Calculated properties

compound & space group & system & functional & remark & result \\
\hline
NaIF₆ & R3̄, no. 148 & - & HSE06 & - & magnetic moment 0.00 μB per atom \\
filled skutterudite LaOs4P12 & Im-3 & - & a learned potential, quasi-harmonic to first order, on a structure that the potential relaxed and DFT didn't & - & thermal expansion along c at 300 K by a learned potential 5.6 10⁻⁶/K \\
B3N2P & I-4m2 & - & r²SCAN & - & formation energy -0.59 eV per atom \\
Ga₄Mn₂Mg & P4/mbm, no. 127 & - & r²SCAN & - & density 6.10 g/cm³; energy above competing phases 119 meV/atom; cohesive energy 2.87 eV/atom; states at Fermi level 0.51 per eV per atom \\
bulk Janus 3R-MoSSe & - & atomically thin sheet, layer count 4 & rVV10 & - & cleavage energy 0.57 J/m² \\
betaII-lithium orthovanadate & - & - & PBE & - & density 2.59 g/cm³; cohesive energy 5.23 eV/atom \\
CuSrSi & P6₃/mmc, no. 194 & - & PBE & - & volume 22.9 Å³ per atom \\
ScYS & P4/nmm, no. 129 & - & r²SCAN & - & theoretical band gap 0.00 eV \\
CuMgPCl & Pmm2, no. 25 & P = 6 GPa & PBE & - & lattice constant a 3.245 Å; lattice constant b 4.077 Å; lattice constant c 5.939 Å; density 3.261 g/cm³; mean distance to the nearest neighbour 2.299 Å; shortest distance from Mg to its first shell of neighbours 2.398 Å \\
(010)-oriented delta-Ni₃Sb surface & - & - & learned potential, on a structure that it relaxed and DFT didn't & - & adsorption energy of C by a learned potential, which relaxed the structure 2.35 eV; adsorption energy of O by a learned potential, which relaxed the structure 0.43 eV; adsorption energy of C less that of O by a learned potential, which relaxed the structure 1.91 eV \\
La4Th2Sn2C & I4/mmm & - & r²SCAN+rVV10 & - & formation energy -0.47 eV per atom \\
KCuAu2S2 & P2/c & - & HSE06 & - & theoretical band gap 2.06 eV \\
ScO₂H₂Br & P2₁/m, no. 11 & - & r²SCAN & - & theoretical band gap 2.93 eV \\
PtRhCr₂ & P4/mmm, no. 123 & - & PBE & - & magnetic moment 0.00 μB per atom \\
PtVSe₄ & C2/m, no. 12 & +1.2% isotropic strain within the (100) plane & PBE+D3(BJ) & - & longest distance from Pt to its first shell of neighbours 2.545 Å; strain normal to the (100) plane -1.284 % \\
KCsF₂ & P4/mmm, no. 123 & - & PBE+D3(BJ) & doubtful: the cell and its end members may not have kept one structure & energy of mixing from CsF and KF in the Fm-3m structure 61.43 meV/atom \\